Formula & Symmetry & System & Functional & Remark & Result & observed \\
\hline
tetragonal Ag2 Ca1 La1 O4 & P4/mmm, no. 123 & (101) face & r2SCAN meta-GGA & perhaps lowered by a distortion & surface energy 0.5 J/m2 & - \\
Cs2CAs2 & C2/m & - & PET-OMAD-S (machine-learned potential) & - & volume 38 Å³/atom & - \\
cubic Co1 Ge1 Ir1 Mn1 & F4̄3m, no. 216 & - & r2SCAN meta-GGA & - & log moment slope with log volume 0.36; hydrostatic bulk modulus 215 GPa & - \\
rhombohedral P2 Sc1 Ti1 & R3̄m, no. 166 & - & r2SCAN meta-GGA & - & interband ε2 (0.5 eV) 21; interband ε2 (0.75 eV) 13; interband ε2 (1 eV) 14; interband ε2 (1.25 eV) 13; interband ε2 (1.5 eV) 12; interband ε2 (2 eV) 14 & - \\
tetragonal Ca1 K2 Sb2 Yb1 & P4̄m2, no. 115 & - & r2SCAN+rVV10 & - & band centre from the valence band top (filled shells, Sb 5s) -9.21 eV; electrons per atom (filled shells, Sb 5p) 4.5; band centre from the valence band top (filled shells, Sb 5p) -2.28 eV & - \\
tetragonal Ga2 Ni2 Sr1 & I4/mmm, no. 139 & - & r2SCAN meta-GGA & - & states at the Fermi level per eV per atom of its element (Sr 4d) 0.41; states at the Fermi level per eV per atom of its element (Ni 3d) 0.77; states at the Fermi level per eV per atom of its element (Ga 4s) 0.050; states at the Fermi level per eV per atom of its element (Ga 4p) 0.56 & - \\
Ba2Bi2Si4O13 & C2/c & - & r2SCAN shifted to the HSE06 gap with spin–orbit coupling & - & onset of direct absorption at 1 per μm 4.75 eV; theoretical onset above band gap 0.07 eV; onset of direct absorption at 10 per μm 4.81 eV; direct absorption at 589 nm 0.00 per μm; efficiency of an ideal solar cell 0.5 μm thick by direct absorption 0.0 % & - \\
monoclinic Bi1 I1 Te1 & P2₁/m, no. 11 & Mn atom occupying a Bi lattice site (MnBi) & r2SCAN+rVV10 with HSE06 band edges & - & transition level above valence band (0/-1) 0.56 eV; transition level below conduction band (0/-1) 1.17 eV & - \\
monoclinic Ba1 Mg9 Zn3 & C2/m, no. 12 & - & r2SCAN meta-GGA & - & bulk modulus 41 GPa & - \\
NaCl-type LuN & - & - & r2SCAN meta-GGA & - & shear modulus 155 GPa; Young's modulus 364 GPa; Poisson ratio 0.17; density 11.8 g/cm³; hydrostatic bulk modulus 186 GPa; universal anisotropy index 0.00 & density 11.6 g/cm³ (cubic, 298 K) \\
monoclinic Cs3 La1 Np2 Te6 & C2/m, no. 12 & - & r2SCAN+rVV10 & - & net magnetic moment 0.0 μB/atom & - \\
La2CoAlO6 & R-3 & - & r2SCAN+U & - & highest polar longitudinal frequency 719 cm-1 & - \\